First-principles data

[HSE06 hybrid DFT] Mg3BN3 [P4/mmm]: computed band-gap energy = 1.3 eV
[r2SCAN+rVV10] PaPb2S6Sc [R3, rhombohedral]: electric field gradient (EFG) V_zz at scandium nuclei = 0.58 ×10²¹ V/m², Sc quadrupolar asymmetry parameter η_Q = 0.00, magnitude of e²qQ/h at the Sc site = 3.09 MHz, frequency of the uppermost Sc NQR line = 0.662 MHz, electric field gradient (EFG) V_zz at protactinium nuclei = 5.86 ×10²¹ V/m², Pa quadrupolar asymmetry parameter η_Q = 0.00